Pb2Ti2P3Cl3 in P-6m2 by PET-MAD-S 1.6 (machine-learned potential) → cell volume (10 atoms) 209.8 Å³, volume per atom 20.98 Å³
HfCoBaO4 in I4mm, no. 107 by DFT-PBEsol → cell volume (14 atoms) 181.0 Å³, volume per atom 12.93 Å³
Al6Ni in R-3, no. 148 by EAM (force field) → cell volume (hexagonal axes) 333.7 Å³, number of formula units Z 3
TaAg in P4/nmm by DFT (r2SCAN) → cell volume 70.69 Å³, number of formula units Z 2, volume per atom 17.67 Å³
2H-InAs by DFT-PBEsol → cell volume (4 atoms) 112.2 Å³, volume per atom 28.05 Å³
GaInGe in P63/mmc, no. 194 by PET-OMat-S (machine-learned potential) (remark: doubtful: it relaxed to a cell whose proportions differ from the given one's by over 8%) → cell volume (Z = 2) 149.7 Å³
YLaLi6P4 in P2/m, no. 10 by SevenNet-0+D3(BJ) (machine-learned potential) → cell volume (Z = 1) 193.3 Å³
GeSiTe in Cmcm, no. 63 by r2SCAN+D4 → cell volume (Z = 4) 323.6 Å³
Ta2V2CrRh in P2/m by PET-OMat-S (machine-learned potential) → cell volume 89.53 Å³, number of formula units Z 1
GaNi2Ta3 in Cmcm, no. 63 by DFT (r2SCAN) → cell volume 353.3 Å³, number of atoms in the cell 24
TiPd3O8 in Pm, no. 6 by DFT (r2SCAN) → cell volume 278.2 Å³, number of formula units Z 2, volume per atom 11.59 Å³
Al3Co in P4/mmm, no. 123 by EAM (force field) → cell volume 60.79 Å³, number of atoms in the cell 4
BaAsF10B in Pnma, no. 62 by DFT (r2SCAN) → cell volume 797.7 Å³, number of formula units Z 4
HgNi4Hf in F-43m, no. 216 by DFT-PBEsol → cell volume 312.5 Å³, number of atoms in the cell 24
CuGa2Se4O12 in P21/c, no. 14 by r2SCAN+U+rVV10 → cell volume (76 atoms) 1023 Å³, volume per atom 13.46 Å³
Ti3SrBa2O9 in Amm2, no. 38 by rigid-ion Morse (force field) (remark: doubtful) → cell volume (Z = 2) 377.2 Å³, volume per atom 12.57 Å³
Cs2GeF6 in Fm-3m, no. 225 by DFT (r2SCAN) → cell volume 725.4 Å³, number of formula units Z 4, volume per atom 20.15 Å³
Zn3SSeTe in Imm2 by Stillinger-Weber (force field) → cell volume (Z = 2) 286.1 Å³
Cd2GaAlZn4Ba2 in Amm2, no. 38 by DFT (r2SCAN) → cell volume 474.5 Å³, number of formula units Z 2
AgBaSb2 in P4/nmm, no. 129 by DFT (r2SCAN) → cell volume (8 atoms) 249.9 Å³, volume per atom 31.24 Å³
CuMg2 in P-3m1, no. 164 by PET-MAD-S 1.6 (machine-learned potential) → cell volume (6 atoms) 110.8 Å³
BiCuS2 in P3m1, no. 156 by PET-MAD-S 1.6 (machine-learned potential) → cell volume 93.91 Å³, number of atoms in the cell 4
ZnBaTe2O7 in Ama2, no. 40 by DFT-PBEsol → cell volume (Z = 4) 621.5 Å³
MoSc2N in P21/m, no. 11 by DFT (r2SCAN) → cell volume 127.9 Å³, number of formula units Z 2
GaInPSb in R3m, no. 160 by PET-OMat-S (machine-learned potential) → cell volume (hexagonal axes) 341.0 Å³, number of formula units Z 3, volume per atom 28.42 Å³
Al2PtNb in P4/mmm, no. 123 by SCAN (remark: doubtful: it relaxed to a cell whose proportions differ from the given one's by over 8%) → cell volume (Z = 1) 61.09 Å³
Pd3Ni3Ti2 in C222, no. 21 by hybrid DFT (HSE06) → cell volume (Z = 2) 211.2 Å³
Ga6PSb2As3 in P1 by DFT (r2SCAN) → cell volume (12 atoms) 290.2 Å³, volume per atom 24.18 Å³
InGaAsCl in P3m1 by rev-vdW-DF2 → cell volume 219.2 Å³, number of atoms in the cell 8
Ag6Rh2ScMg7 in I4mm, no. 107 by PET-MAD-S 1.6 (machine-learned potential) → cell volume (32 atoms) 552.5 Å³
MoTiN2 in Pmm2, no. 25 by DFT (r2SCAN) → cell volume (4 atoms) 39.27 Å³, volume per atom 9.817 Å³
MoKF4 in C2, no. 5 by DFT (r2SCAN) → cell volume 408.5 Å³, number of formula units Z 4, volume per atom 17.02 Å³